First-principles data

PET-OMat-S+D3(BJ) (machine-learned potential) gives barium beryllium telluride (BaBeTe2) [P3m1, No. 156] a conventional cell volume (Z = 1) of 139.1 Å³.

DFT (PBEsol) gives intermetallic CoCu5Al4 [C2/m, No. 12] a unit cell volume of 262.4 Å³, a number of formula units Z of 2 and a volume per atom of 13.12 Å³.